DFT results

## rhombohedral In2BH4Br in R3m
r²SCAN results
total spin moment: 0.00 μB per formula unit

## tetragonal Pd4Ni in I4/m
r²SCAN results
magnetic moment: 2.43 μB/formula unit

## K6Po2Te in P4/nmm
r2SCAN+rVV10 results
net moment per formula unit: 0.00 μB

## Ag2NiCl6 in C2/m
r2SCAN+rVV10 results
net moment: 0.00 μB/formula unit

## Pd5CuBi2 in Pmma
r²SCAN results
total magnetization per formula unit: 0.00 μ_B

## monoclinic MnCrZr in Pm
r²SCAN results
total moment μ_tot: 0.02 μB per formula unit

## β-CrRbCl3 in C2/m
rev-vdW-DF2 results
remark: other calculations of this phase find no net moment
net magnetic moment: 4.0 μB per formula unit

## monoclinic V2TiHfO8 in P2
RPBE results
remark: another spin order may be lower
net magnetic moment: 2.00 μB/formula unit

## tetragonal Mn3Ba2As2O2 in I4/mmm
GGA-PBEsol results
remark: not the ground state
magnetic moment: 7.16 μB/formula unit

## orthorhombic VNaCl3 in Pnma
r2SCAN+rVV10 results
total magnetic moment: 0.00 μB/formula unit

## Rb2Pb2S3 in I213
GGA-PBEsol results
total magnetic moment: 0.00 μB/formula unit

## L12 Fe3Pt in Pm-3m
PBE0 results
magnetic moment: 9.77 μB/formula unit

## orthorhombic CsSb in Pnma
r2SCAN+rVV10 results
total magnetic moment: 0.00 μB per formula unit

## orthorhombic CoYGe in Pnma
GGA-PBEsol results
total moment μ_tot: 0.00 μB per formula unit

## rhombohedral Ga2Ca6As2Se5 in R-3m
r2SCAN+rVV10 results
magnetic moment: 0.00 μB/formula unit

## orthorhombic Co17MnLa2Ge4Si4 in Fmmm
r²SCAN results
remark: the magnetic order is undecided
magnetic moment: 22.68 μB per formula unit

## orthorhombic Ni2PtFe in F222
HSE results
remark: another spin order may be lower
net moment per formula unit: 5.57 μB

## tetragonal Al2InVCa2S8 in P-42m
MS0 results
remark: another spin order may be lower
total magnetic moment per formula unit: 2.00 μB

## orthorhombic AuK3Ge4 in Pmmn
r2SCAN+rVV10 results
total magnetization per formula unit: 0.00 μ_B

## tetragonal Ni2YbB2C in I4/mmm
r²SCAN results
magnetic moment per formula unit: 0.00 μB

## rhombohedral AlFr2Te3O12 in R-3m
r²SCAN results
net moment: 1.00 μB/formula unit

## monoclinic TlSbS2 in P2_1/c
r²SCAN results
total magnetic moment: 0.00 μB per formula unit

## orthorhombic WBaO3F2 in Ama2
HSE results
total magnetic moment: 0.00 μB/formula unit

## hexagonal Fe2BP3O12 in P6_3/m
r2SCAN+U results
magnetic moment: 0.00 μB per formula unit

## tetragonal ScBaO2F in P4/mmm
HSE06+D3 results
net magnetic moment: 0.00 μB/formula unit

## hexagonal Pa3Ba5Te12 in P-62m
r2SCAN+rVV10 results
remark: the magnetic order is undecided
total magnetic moment: 1.0 μB per formula unit

## hexagonal Ni2MoAs3 in P-6m2
r²SCAN results
net magnetic moment: 0.00 μB/formula unit

## CrFeSb2 in P-3m1
GGA-PBEsol results
remark: another spin order may be lower
total magnetic moment: 2.54 μB per formula unit

## Rh2VGa in Fm-3m
r²SCAN results
net magnetic moment: 0.00 μB per formula unit

## monoclinic TiCsPo2 in C2/c
r2SCAN+rVV10 results
magnetic moment per formula unit: 0.00 μB

## KMn2F6 in Cm
r2SCAN+U results
net magnetic moment: 9.0 μB per formula unit

## cubic FeMn2Si in F-43m
OFR2 results
remark: doubtful
net magnetic moment: 2.01 μB/formula unit